Calculated properties

When Be2SnGeAs4 (I-4) is calculated with r²SCAN, the elastic constant (C11) is 122 GPa, the elastic constant (C12) is 48.1 GPa, the elastic constant (C13) is 46.0 GPa, the elastic constant (C33) is 124 GPa, the elastic constant (C44) is 62.3 GPa and the elastic constant (C66) is 64.4 GPa.
We ran r²SCAN on sodalite-type Al3Li4Si3O12Cl and found that its quadrupole coupling size (Al) is 0.965 MHz, its highest NQR line (Al) is 0.290 MHz, its field gradient Vzz (Si) is 0.36 ×10²¹ V/m², its field gradient's asymmetry (Si) is 0.00, its field gradient Vzz (O) is 5.32 ×10²¹ V/m² and its field gradient's asymmetry (O) is 0.71.
When PtNi5 (P-6m2) is calculated with revTPSS, the magnetic moment is 0.61 μB per atom.
We ran r²SCAN+U on MoRbF6 (Immm) and found that its energy above hull is 33 meV/atom and its density is 2.36 g/cm³.
We ran r²SCAN on AuCu6 (R-3m) and found that its mean Bader charge (Cu) is 0.10 e and its mean Bader charge (Au) is -0.59 e.
We ran r²SCAN+rVV10 on Bi5InNb3 (P6/mmm) and found that its unscreened plasma energy of free electrons is 3.01 eV, its least unscreened plasma energy over polarisations is 2.19 eV, its lowest plasmon is 15.56 eV, its sunlight absorbed by an opaque piece is 46 %, its daylight through a 10 nm film is 23 % and its width of hyperbolic range is 0.00 eV.
When Fe2YBa3O9 (P-3m1) is calculated with r²SCAN+U, the site moments (Fe) is 3.26 μB.
We ran HSE on Ba2SrAl2As4 (C2/m) and found that its calculated least direct gap is 0.85 eV and its calculated band gap with spin-orbit coupling is 0.75 eV.